Simulation summary

intermetallic LaPt₂Sn (space group #166)
functional: r²SCAN+SOC
conventional cell volume (hexagonal axes): 272.7 Å³
number of formula units Z: 3

Fe2VGa (space group Fm-3m)
functional: DFT (r2SCAN)
unit cell volume: 194.6 Å³
number of atoms in the cell: 16
volume per atom: 12.16 Å³